crystal	symmetry	method	result
orthorhombic LiCoPdO4	Imma	r2SCAN+U shifted to the HSE06 gap	refractive index along the a axis at 589 nm 2.61; n_b(589 nm) 2.75; refractive index at 589 nm for light polarized along c 2.76
K2PbBeBr6	R3	r2SCAN+rVV10 shifted to the HSE06 gap	refractive index perpendicular to the c axis at 589 nm 1.85; refractive index at 589 nm for light polarized along c 1.78
monoclinic SrMg2I6	C2/m	r2SCAN+rVV10 shifted to the HSE06 gap	index of refraction at 34° to the a-axis for a wavelength of 589 nm 2.02; n_b(589 nm) 2.06; refractive index at 589 nm at 45° to the c axis 2.06
orthorhombic ZnInRhO4	Imma	r2SCAN shifted to the HSE06 gap	refractive index along the a axis at 589 nm 2.28; n_b(589 nm) 2.25; refractive index at 589 nm for light polarized along c 2.21
Tl3Ce2BiSe6	C2/m	r2SCAN+rVV10 shifted to the HSE06 gap	n_b(589 nm) 2.90; index of refraction at 28° to the a-axis for a wavelength of 589 nm 2.90; refractive index at 589 nm at 10° to the c axis 2.93
RbCe(SO4)2·H2O	P21/c	r2SCAN+U shifted to the HSE06 gap	n_b(589 nm) 1.55; refractive index at 589 nm at 49° to the c axis 1.57; index of refraction at 20° to the a-axis for a wavelength of 589 nm 1.58
La2AlP3	C2/c	r2SCAN shifted to the HSE06 gap	index of refraction at 28° to the a-axis for a wavelength of 589 nm 3.85; refractive index at 589 nm at 33° to the c axis 3.96; n_b(589 nm) 4.13
orthorhombic K2AuH	Cmcm	r2SCAN+rVV10 shifted to the HSE06 gap	refractive index along the a axis at 589 nm 2.35; n_b(589 nm) 2.91; refractive index at 589 nm for light polarized along c 3.13
triclinic V2O3F3	P1	r2SCAN+U shifted to the HSE06 gap	index of refraction at 57° to the a-axis for a wavelength of 589 nm 2.04; refractive index at 589 nm for light polarized at 34° to b 2.18; refractive index at 589 nm at 35° to the c axis 2.42
CdMnO3	R-3	r2SCAN+U shifted to the HSE06 gap	refractive index perpendicular to the c axis at 589 nm 2.58; refractive index at 589 nm for light polarized along c 2.49
orthorhombic CsCr3O8	Pnma	r2SCAN+U shifted to the HSE06 gap	refractive index along the a axis at 589 nm 2.20; n_b(589 nm) 2.29; refractive index at 589 nm for light polarized along c 2.22
KIn2F8	C2/m	r2SCAN shifted to the HSE06 gap	n_b(589 nm) 1.53; index of refraction at 29° to the a-axis for a wavelength of 589 nm 1.53; refractive index at 589 nm at 24° to the c axis 1.82